First-principles data

At the r²SCAN+U level, YbCrTeO6 in P-31c shows a unit cell volume (Z = 2) of 216.4 Å³ and a volume per atom of 12.02 Å³.
At the r2SCAN level, Heusler FeCo2Ge in Fm-3m shows a unit cell volume (16 atoms) of 185.4 Å³.
According to r2SCAN, Sc5Pd4Ag in P4/mmm has a unit cell volume (10 atoms) of 182.6 Å³ and a volume per atom of 18.26 Å³.
According to r²SCAN+rVV10, ZnAl4TcS8 (zinc aluminum technetium sulfide) in Pmn21 has a unit cell volume (28 atoms) of 496.7 Å³.
According to r2SCAN, Li3Be3SiAs2 in P-6m2 has a unit cell volume (9 atoms) of 127.5 Å³.
According to MS-B86bl, Ca2TaPt4Si3 (calcium tantalum platinum silicide) in P-4m2 has a unit cell volume of 180.5 Å³ and a number of atoms in the cell of 10.
According to r2SCAN, Sr2Zn2TiN4 (strontium zinc titanium nitride) in P-1 has a unit cell volume of 266.2 Å³ and a number of formula units Z of 2.
At the PBEsol level, CdZn3S2Se2 in Cmm2 shows a unit cell volume of 353.7 Å³, a number of formula units Z of 2 and a volume per atom of 22.10 Å³.
At the MS0 level, the Zr-W-V compound ZrWV2 in Fm-3m shows a unit cell volume of 252.3 Å³, a number of formula units Z of 4 and a volume per atom of 15.77 Å³.
At the PBE level, WAlGe (tungsten aluminum germanide) in I4mm shows a unit cell volume of 91.92 Å³, a number of formula units Z of 2 and a volume per atom of 15.32 Å³.
At the r²SCAN+SOC level, TaWN2 (tantalum tungsten nitride) in Cmc21 shows a unit cell volume of 167.4 Å³, a number of atoms in the cell of 16 and a volume per atom of 10.46 Å³.
According to r2SCAN, ω-Nb in P6/mmm has a unit cell volume of 55.14 Å³ and a number of atoms in the cell of 3.
At the r2SCAN level, NaLiGe2F6 in C2/c shows a unit cell volume of 630.8 Å³ and a number of formula units Z of 4.
According to PBEsol, the Nb-Ta-Mo compound NbTaMo4 in Cmmm has a unit cell volume of 192.0 Å³ and a number of atoms in the cell of 12.
According to PBEsol, NbPt2Se4Te2 in C2/m has a unit cell volume (18 atoms) of 413.6 Å³ and a volume per atom of 22.98 Å³.
At the r2SCAN level, Ta4W in I4/m shows a unit cell volume (Z = 2) of 175.9 Å³.
According to r²SCAN+rVV10, RuSi2 (ruthenium silicide) in Cmce has a unit cell volume of 665.3 Å³ and a number of formula units Z of 16.
At the PBEsol level, TiAg in P4/nmm shows a unit cell volume of 65.51 Å³ and a number of formula units Z of 2.
According to PET-OMat-S (machine-learned potential), ZrTi3Si3Ge in Pm has a unit cell volume of 128.1 Å³ and a number of atoms in the cell of 8.
According to r2SCAN, Ag3Mg2AsO6 in P63/mcm has a unit cell volume (Z = 2) of 289.2 Å³.
At the PET-OMat-S (machine-learned potential) level, the Mn-Ir-Ga compound MnIr2Ga4 in C2/m shows a unit cell volume of 216.4 Å³ and a number of atoms in the cell of 14.
According to r2SCAN, SnGe12Si in R3m has a unit cell volume (hexagonal axes) of 984.6 Å³ and a number of atoms in the cell of 42.
According to MS2, zinc-blende ZnS in F-43m has a unit cell volume (Z = 4) of 155.8 Å³.
According to r2SCAN, Ti2VTc in Fm-3m has a unit cell volume of 245.3 Å³, a number of atoms in the cell of 16 and a volume per atom of 15.33 Å³.